RhTeBr (P3m1) | LDA+SOC | unit cell volume: 70.35 Å³ | number of formula units Z: 1
Ca2SrPSb (#99) | SevenNet-l3i5 (machine-learned potential) (remark: doubtful: it relaxed to a cell whose proportions differ from the given one's by over 8%) | unit cell volume (5 atoms): 182.7 Å³ | volume per atom: 36.53 Å³
alpha-MnS (#225) | DFT-PBE (remark: not the ground state) | unit cell volume (8 atoms): 131.8 Å³
In3BiS6 (#11) | r²SCAN+rVV10 | unit cell volume: 461.2 Å³ | number of atoms in the cell: 20
Pt3Ba8As (#164) | DFT-PBEsol | unit cell volume: 539.8 Å³ | number of formula units Z: 1 | volume per atom: 44.98 Å³
BeNa2SiO4 (#14) | DFT-r2SCAN | unit cell volume: 343.4 Å³ | number of atoms in the cell: 32
Ga2Sc3Y3N8 (#160) | BEEF-vdW | unit cell volume (hexagonal axes, Z = 3): 591.9 Å³
K2Ba2GaGe2 (P-3m1) | DFT-r2SCAN | unit cell volume: 590.1 Å³ | number of atoms in the cell: 14 | volume per atom: 42.15 Å³
Ga4TeSe3 (#10) | r²SCAN+D3(BJ) | unit cell volume: 416.6 Å³ | number of formula units Z: 2
As2Se3 (#164) | HSE06+D3 | unit cell volume: 116.2 Å³ | number of formula units Z: 1
PdFe (#166) | rMS-RPBEl | unit cell volume (hexagonal axes, Z = 3): 82.14 Å³ | volume per atom: 13.69 Å³
YOF (#129) | PET-OMat-S (machine-learned potential) | unit cell volume: 71.35 Å³ | number of atoms in the cell: 6 | volume per atom: 11.89 Å³